First-principles data

Compound & Symmetry & Method & Result \\
\hline
tetragonal CsSr2Cr2F11 & I4/mmm & r2SCAN+U & hole mass (in the ab plane) 43 m_e \\
orthorhombic RbMgScO3 & Cmcm & r2SCAN & hole mass (along c) 1.2 m_e; hole mass (along a) 2.2 m_e; hole mass (along b) 2.4 m_e \\
Na2MnCr2Se6 & C2/m & r2SCAN & hole mass (along b) 1.1 m_e; hole mass (along a) 1.1 m_e; hole mass (normal to the ab plane) 18 m_e \\
brackebuschite (Pb2MnV2O8(OH)) & - & r2SCAN+U & hole mass (along b) 1.6 m_e; hole mass (along a) 32 m_e \\
tetragonal Na2Mg2AsP & P4mm & r2SCAN & hole mass (in the ab plane) 0.52 m_e; hole mass (along c) 3.1 m_e \\
CsBiMgBr6 & P312 & r2SCAN+rVV10 & hole mass (in the ab plane) 10 m_e; hole mass (along c) 46 m_e \\
monoclinic SrHf(AsO4)2 & C2/m & r2SCAN & hole mass (along b) 2.0 m_e; hole mass (at 21° from c) 9.6 m_e \\
orthorhombic ZnScInSe3 & Cmcm & r2SCAN+rVV10 & hole mass (along c) 0.46 m_e; hole mass (along a) 1.2 m_e; hole mass (along b) 1.3 m_e \\